PBEsol predicts that TiVNiSi3 [Amm2] has a formation energy from the elements of -0.52 eV atom⁻¹. r²SCAN gives YAl2 [P63/mmc] a free-carrier plasma energy without interband screening of 3.92 eV, a lowest unscreened intraband plasma energy over electric-field directions of 3.74 eV, a lowest plasmon energy of 14.41 eV, a solar energy absorption of an opaque layer of 41 %, a VLT (10 nm film) of 18 % and a width of the photon-energy range with hyperbolic dispersion of 0.00 eV. PBEsol gives CrCo2In [Fm-3m] a formation energy from the elements of 0.19 eV atom⁻¹. r²SCAN predicts that IrSb3 [Im-3] has a constant-volume temperature coefficient of the bandgap at 300 K of -0.17 meV/K, a band gap ZPR at fixed lattice parameters of -23 meV and a fixed-lattice el-ph ΔEg(300 K) including ZPR of -61 meV. r²SCAN gives Hf4O5H6 [P21/m] a magnetic moment of 0.00 Bohr magnetons per atom. r²SCAN predicts that YNiBN [P4/nmm] has a plasma frequency ωp of 4.28 eV, an RMS Fermi velocity of 4.95 ×10⁵ m/s, a figure of merit ρ0λ of 13.9 ×10⁻¹⁶ Ω m², an ωp,min of 4.23 eV, a Drude plasma energy (maximum over directions) of 4.37 eV and a product of resistivity and electron mean free path along the most favourable axis of 13.5 ×10⁻¹⁶ Ω m². r²SCAN gives Ca3Cu4Ga2 [C2/m] a VLT (10 nm film) of 38 %, a width of the photon-energy range with hyperbolic dispersion of 0.00 eV and a mean interband ε″ (800–2500 nm) of 43. r2SCAN+rVV10 with HSE06 band edges gives antisite Te on the Cd sublattice (Te(Cd)) in HgCd2Te3 [Cmc21] a ZPL energy for electron capture by the +1 charge state of 0.86 eV, a structural relaxation energy after a defect of charge +1 captures an electron of 0.57 eV, an avg. phonon energy (e⁻ capture at q = +1) of 10 meV, a Huang–Rhys factor S (lower bound, electron capture, q = +1) of 57.6 and a classical CC-diagram barrier to nonradiative electron trapping by a defect of charge +1 of 0.04 eV. r2SCAN+U gives Ti3VO8 [C222] an electron band mass of 5.90 m_0. MACE-MPA-0 (machine-learned potential) gives Mg2LiAlSe4 [Cm] a volume of 25.5 Å^3/atom. r²SCAN gives Y5Ga4 [C2/m] a volume of 24.8 Å^3/atom. PET-OMAD-S (machine-learned potential) gives W3Pb [Pm-3n] a volume of 17.1 Å^3/atom. r²SCAN gives La3As5O12 [I-43m] a mass density of 4.99 g/cm³. r²SCAN predicts that SrScZn2 [P4/mmm] (remark: metallic, and in good metals electrons carry most of the heat) has a bulk/shear modulus ratio of 1.72, a P-wave velocity VP of 4.24 km s⁻¹, a shear sound velocity of 2.43 km s⁻¹, an average elastic wave velocity vm of 2.70 km s⁻¹, a Debye temp. of 282 K and a κL,min of 0.63 W/mK. r²SCAN predicts that LiSi2As3 [Cc] has an electric field gradient Vzz at Li of -0.065 ×10²¹ V/m², an asymmetry parameter η of the Li EFG tensor of 0.57, a Li quadrupolar coupling magnitude of 0.063 MHz and a max. NQR freq. (Li) of 0.033 MHz. r²SCAN predicts that MgAu2Ga3 [Immm] has a volume of 18.2 Å^3/atom. r²SCAN predicts that BaTb2O4 [Pnma] has a formation energy from the elements of -3.58 eV atom⁻¹. r2SCAN+rVV10 predicts that Sr2LaTe3 [P-3m1] has an elastic stiffness C11 of 75.6 GPa, an elastic stiffness C12 of 21.8 GPa, an elastic stiffness C13 of 33.0 GPa, an elastic stiffness C33 of 65.9 GPa, an elastic stiffness C44 of 38.4 GPa and an elastic stiffness C14 of 16.7 GPa. r²SCAN gives MgZr3C [Cmcm] an orbital-resolved DOS at EF for Zr 4d (eV⁻¹ per Zr atom) of 1.05 and an orbital-resolved DOS at EF for C 2p (eV⁻¹ per C atom) of 0.079. HSE06 + SOC gives holes in PtCr2O8 [C2/m] a maximum power factor divided by relaxation time at 300 K of 16 ×10¹⁰ W/(m K² s), a maximum power factor divided by relaxation time at 600 K of 26 ×10¹⁰ W/(m K² s) and a maximum power factor divided by relaxation time at 900 K of 27 ×10¹⁰ W/(m K² s). r2SCAN+rVV10 gives BiPSe4 [C2/c] a m*_DOS (electrons) of 1.1 m_0, a 300 K effective density of conduction-band states NC of 2.9e+19 cm⁻³, a spacing of the two lowest CBs of 0.53 eV, an effective hole mass of 1.2 m_0, an effective hole mass for density of states calculations of 2.8 m_0 and a valence band effective density of states Nv at 300 K of 1.2e+20 cm⁻³. r²SCAN gives the (111) surface of Ni2TaGa [Fm-3m] (ending in Ni over Ta) an electron work function of 4.68 eV. r²SCAN predicts that La2Ni6AlSi [C2/m] has a width of the photon-energy range with hyperbolic dispersion of 0.00 eV and a mean interband ε″ (800–2500 nm) of 44. r2SCAN+rVV10 predicts that SrAs2P [C2/m] (remark: without scattering by electrons) has a lattice thermal conductivity κa at 300 K from r2SCAN BTE calculations of 4.14 W/mK, a lattice contribution to the thermal conductivity along b at 300 K (Boltzmann transport, r2SCAN meta-GGA) of 3.04 W/mK, a c-axis lattice thermal conductivity at 300 K from the Boltzmann transport equation with r2SCAN of 2.41 W/mK, a lattice contribution to the thermal conductivity at 300 K (directional average, single isotope per element, r2SCAN + BTE) of 3.09 W/mK and a max. principal κL (300 K, BTE, r2SCAN) of 4.14 W/mK. r²SCAN predicts that Pr2NpO6 [Pnnm] has a formation energy from the elements of -3.39 eV atom⁻¹. r2SCAN+rVV10 predicts that Cs2NaInP2 [Ibam] has a Bader partial charge averaged over Cs sites of 0.70 e, a Bader partial charge averaged over Na sites of 0.80 e, a Bader partial charge averaged over In sites of 0.78 e and a Bader partial charge averaged over P sites of -1.49 e. HSE06 gives Cu2ZnSiSSe3 [Cm] a d_min(Se–first shell) of 2.292 Å and a distance from selenium to the furthest atom in its first coordination sphere of 2.501 Å. r²SCAN predicts that the ScIr3Si7(10-11) surface [R-3c] (top layer half a plane of IrSi, then Si, Si, IrSi and Sc) has a surface relaxation Δz of the outer Si atoms (relative to the slab center, outward positive) of 0.00 Å and a surface relaxation Δz of the outer Ir atoms (relative to the slab center, outward positive) of -0.42 Å. r²SCAN predicts that La2Au4InSi3 [P-4m2] (remark: metallic, and in good metals electrons carry most of the heat) has a bulk/shear modulus ratio of 2.77, a P-wave velocity VP of 3.94 km s⁻¹, a shear sound velocity of 1.94 km s⁻¹, an average elastic wave velocity vm of 2.18 km s⁻¹, a Debye temp. of 237 K and a κL,min of 0.58 W/mK. r2SCAN+rVV10 predicts that melt-quenched amorphous In0.6Ga0.35Sn0.05O1.525 (remark: a learned potential made the glass) has a ρ of 6.46 g/cm³. r²SCAN gives Co2GaAl [Fm-3m] a one-dimensional rms displacement of Co atoms at 298 K of 0.061 Å, a one-dimensional rms displacement of Ga atoms at 298 K of 0.061 Å and a one-dimensional rms displacement of Al atoms at 298 K of 0.064 Å. r2SCAN+rVV10 with HSE06 band edges gives a F dopant on a Te site (F(Te)) in m-gallium monotelluride (site 4i at 0.04 0 0.33) a ZPL energy for electron capture by the +1 charge state of 0.91 eV, a structural relaxation energy after a defect of charge +1 captures an electron of 0.46 eV, an avg. phonon energy (e⁻ capture at q = +1) of 11 meV, a Huang–Rhys factor S (lower bound, electron capture, q = +1) of 43.2, a classical CC-diagram barrier to nonradiative electron trapping by a defect of charge +1 of 0.11 eV and an emission maximum assuming radiative electron capture by a center of charge +1 of 0.45 eV.